Computed values

| Formula | Symmetry | Theory | Remark | Result |
|---|---|---|---|---|
| TlMgAsO4·6H2O | Pmn21 | r2SCAN+rVV10 | - | total magnetic moment 0.00 μB per formula unit |
| Mn2CdHgS3Se | Pm | DFT (r2SCAN) | not the ground state | net magnetic moment per f.u. 10.0 μ_B |
| LiYMgMoN4 | Pc | DFT (r2SCAN) | - | net moment per formula unit 0.00 μB |
| GaAl8N9 | P3m1 | DFT (r2SCAN) | - | total spin moment 0.00 μB/formula unit |
| CoGeS4 | P1 | r2SCAN+rVV10 | the magnetic order is undecided | magnetic moment per formula unit 0.45 μB |
| CrF3 | P21/c | r2SCAN+U | - | net magnetic moment 0.00 μB/formula unit |
| Mn2FePtNi4Pd4 | P1 | r2SCAN+rVV10 | another spin order may be lower | magnetic moment 15.61 μB/formula unit |
| Li2Ag5Ga | Pbam | DFT (r2SCAN) | - | magnetic moment 0.00 μB/formula unit |
| Tm2V2O7 | P-1 | r2SCAN+U | 4f moments left out; the magnetic order is undecided | total magnetic moment per formula unit 2.00 μB |
| TiCrN2 | P3m1 | vdW-DF-cx | another spin order may be lower | net magnetic moment 2.22 μB/formula unit |
| Co2RhAl | P4/mmm | r2SCAN-L | another spin order may be lower | total magnetic moment per formula unit 3.62 μB |
| Pb2ZnO2I2 | C2/m | r2SCAN+rVV10 | - | total spin moment 0.00 μB per formula unit |
| Cs6OI2 | Fm-3m | r2SCAN+rVV10 | - | net magnetic moment 0.00 μB per formula unit |
| Ba2Mn2NiF10 | C2/m | PBE+U | - | magnetic moment 0.00 μB per formula unit |
| V2Pt3Se5Te5 | Cm | r2SCAN+rVV10 | another spin order may be lower | magnetic moment 2.29 μB/formula unit |
| BaMn2Sb2 | I4/mmm | AM05 | in its own antiferromagnetic order | net magnetic moment per f.u. 0.00 μ_B |
| Fe6Cu3PdIr2 | P4/mmm | DFT (PBEsol) | another spin order may be lower | total spin moment per formula unit 15.02 μB |
| K2CoMnF6 | Fm-3m | r2SCAN+U | - | magnetic moment 2.0 μB per formula unit |
| CoAu2AgSn4 | P2/m | DFT (PBE) | another spin order may be lower | total magnetic moment 0.64 μB per formula unit |
| HfPt3 | Pmmn | DFT (r2SCAN) | - | magnetic moment per formula unit 0.00 μB |
| ZnBe5N4 | P-3m1 | DFT (r2SCAN) | - | magnetic moment 0.00 μB/formula unit |
| Cu5Se3 | P-3m1 | r2SCAN+rVV10 | - | net moment per formula unit 0.00 μB |
| ScW3N6 | P63/mcm | DFT (r2SCAN) | - | net moment 0.00 μB/formula unit |
| HfTa4Ru | P4mm | DFT (r2SCAN) | - | total spin moment per formula unit 0.00 μB |
| Ge2Sb2Se5 | P-3m1 | HSE06+D3 | - | magnetic moment 0.00 μB per formula unit |
| IrF4 | Fdd2 | DFT (r2SCAN) | - | net moment 1.0 μB/formula unit |
| Ba3P2F4 | P4/mmm | DFT (r2SCAN) | - | magnetic moment per formula unit 0.00 μB |
| FeCo3 | P4/mmm | DFT (PBEsol) | - | magnetic moment 7.48 μB per formula unit |
| Mn2AlSi | P4/mmm | DFT-LDA | another spin order may be lower | magnetic moment 2.55 μB/formula unit |
| TlCuSb2Se4 | R3m | DFT (r2SCAN) | - | total magnetic moment 0.00 μB per formula unit |
| La8Ac3TlPo12 | P-3m1 | DFT (r2SCAN) | - | net magnetic moment 0.00 μB per formula unit |
| Ca2PrPbN | P4/mmm | DFT (PBE) | 4f moments left out | total magnetic moment 0.00 μB per formula unit |